crystal & symmetry & theory & VB1–VB2 splitting [eV] \\
\hline
RbNpO4 & P21/c, no. 14 & r²SCAN & 0.00 \\